r2SCAN meta-GGA run on Sn₂AgYS₄ (P2/m, #10) finished: elastic stiffness constant C44 = 38.0 GPa, elastic stiffness constant C55 = 35.0 GPa, elastic stiffness constant C66 = 21.0 GPa, elastic stiffness constant C15 = -12.3 GPa, elastic stiffness constant C25 = 7.5 GPa, elastic stiffness constant C35 = -5.3 GPa